crystal	space group	theory	result
Mn2Fe2Co3	R3m	PBEsol+DMFT	Sommerfeld coefficient γ 57.288 mJ/(mol K²)
scheelite-type rubidium pertechnetate (RbTcO4)	-	PBEsol	lowest Γ-point phonon frequency excluding acoustic modes (imaginary reported as negative) 51.85 cm⁻¹; mean linear expansion coefficient α at room temperature 43.51 ×10⁻⁶ K⁻¹; heat-capacity-weighted average of the mode Grüneisen parameters at room temperature 1.519; heat capacity C_p at room temperature 122.64 J/(mol K); entropy at 298.15 K 178.08 J/(mol K)
Cu5SnP	P4/mmm	r²SCAN	convex hull distance ΔE_hull 43 meV per atom; E_coh per atom 3.74 eV/atom; DOS at the Fermi level 0.25 per eV per atom; γ_band 4.06 mJ/(mol K²); volumetric mass density 8.02 g/cm^3; formation energy with SOC -0.009 eV/atom
CaAg₄Ge₂	Cmmm, #65	r²SCAN	convex hull distance ΔE_hull 42 meV per atom; E_coh per atom 3.24 eV/atom; DOS at the Fermi level 0.31 per eV per atom; γ_band 5.04 mJ/(mol K²); volumetric mass density 7.49 g/cm^3